Q: What does r²SCAN give for AuPd₃Hf₂ (space group P4mm)?
A: The formation energy from the elements is -0.8 eV atom⁻¹.

Task: estimate the r²SCAN result for Zn₇Mg₂ (space group R3̄m) (remark: metallic, and in good metals electrons carry most of the heat).
Answer: Pugh ratio (K/G) 2.03, compressional wave velocity 4.65 km/s, transverse sound velocity 2.53 km/s, average elastic wave velocity vm 2.83 km/s, Debye temperature θD 335 K and κ_min 0.85 W/(m K)

Task: estimate the r2SCAN+rVV10 result for germanium telluride (GeTe) (space group Pnma).
Answer: elastic constant C11 37.0 GPa, elastic constant C12 3.9 GPa, elastic constant C13 13.1 GPa, elastic constant C22 83.3 GPa, elastic constant C23 35.1 GPa and elastic constant C33 28.9 GPa

Q: What does r²SCAN give for Pd₅La₂Si (space group I4mm)?
A: The ρλ along the worst axis is 192 ×10⁻¹⁶ Ω m².

Task: estimate the PET-MAD-S 1.6 (machine-learned potential) result for AlInPt₄Y₂ (space group P3̄m1).
Answer: formation energy from the elements -1.2 eV atom⁻¹

Task: estimate the GGA-PBEsol result for AgAl5 (space group P-3m1).
Answer: wavenumber of the lowest-lying optical phonon at the Brillouin zone centre (negative if imaginary) 63.17 1/cm, phonon-limited in-plane resistivity ρab at 300 K 5.751 μΩ·cm, ρph(300 K) along c 8.522 μΩ·cm, dimensionless electron–phonon coupling λel-ph 0.536 and electron mean free path λ (300 K) 12.75 nm

Q: What does r²SCAN give for the (010) facet of GaNiV₄ (space group Cmmm) (6.2 Å thick)?
A: The specific surface energy is 3.5 J m⁻².

Q: What does PET-OMAD-S (machine-learned potential) give for Al₂ZnV (space group I4̄m2)?
A: The elastic stiffness constant C44 is 91.78 GPa, the maximum zone-centre phonon frequency ω_max of the modelled cell is 360.4 1/cm, the Poisson's ratio from the Hill-averaged bulk and shear moduli is 0.229, the polycrystalline longitudinal elastic wave velocity vl is 6.781 km/s, the vt (polycrystal) is 4.019 km/s and the Debye characteristic temperature from elastic data is 548.8 K.